First-principles data

cubic uranium dioxide
functional: PBE
U spin moment: 1.67 Bohr magnetons
experiment: ordered moment = 1.82 μB (for U, neutron diffraction)